HSE06 gives BaWNF5 (P2_1, no. 4) a conventional cell volume (16 atoms) of 270.7 Å³. r2SCAN+rVV10 gives Ca2ZnO2Cl2 (I4/mmm, no. 139) a conventional cell volume (14 atoms) of 225.3 Å³. HSE06 predicts that Ca4PCl5 (C2/m, no. 12) has a unit cell volume of 560.8 Å³, a number of formula units Z of 2 and a volume per atom of 28.04 Å³. r²SCAN gives Hf3NbFe4Sn4 (P-43m, no. 215) a unit cell volume (Z = 1) of 235.3 Å³. GGA-PBEsol gives MgHfN2 (R-3m, no. 166) a volume of the conventional unit cell (hexagonal axes, Z = 3) of 133.0 Å³. GGA-PBE gives ScGa3O6 (Cm, no. 8) a unit-cell volume of 220.5 Å³, a number of atoms in the cell of 20 and a volume per atom of 11.03 Å³. r²SCAN predicts that NaLi3MnH6 (R-3m, no. 166) has a unit cell volume (hexagonal axes) of 324.1 Å³, a number of atoms in the cell of 33 and a volume per atom of 9.820 Å³. SevenNet-l3i5 (machine-learned potential) predicts that LuGaO3 (C2/m, no. 12) has a volume of the unit cell (20 atoms) of 246.6 Å³. r²SCAN predicts that TiTa2Si2 (P4/mbm) has a unit cell volume of 153.4 Å³ and a number of atoms in the cell of 10. r2SCAN+rVV10 predicts that C22H24Se4 (P-1, no. 2) has a volume of the unit cell (100 atoms) of 1034 Å³. r2SCAN+rVV10 predicts that La2UTc2 (P4/mbm, no. 127) has a volume of the unit cell (10 atoms) of 228.6 Å³ and a volume per atom of 22.86 Å³. HSE06+D3(BJ) gives ZrSn2Te6 (C2/m, no. 12) a volume of the unit cell of 529.4 Å³ and a number of atoms in the cell of 18. PET-OMat-S (machine-learned potential) gives ZrPd3 (Pm-3m, no. 221) a unit cell volume of 65.25 Å³, a number of formula units Z of 1 and a volume per atom of 16.31 Å³. PET-OMat-S+D3(BJ) (machine-learned potential) gives Sc2InN3 (P-3m1, no. 164) a volume of the conventional unit cell of 70.28 Å³ and a number of atoms in the cell of 6. r2SCAN+rVV10 predicts that Ba3LaSb2 (Immm, no. 71) has a volume of the conventional unit cell (12 atoms) of 484.8 Å³. r2SCAN+rVV10 predicts that Hf6TeSe3 (Amm2, no. 38) has a volume of the unit cell of 444.2 Å³, a number of formula units Z of 2 and a volume per atom of 22.21 Å³.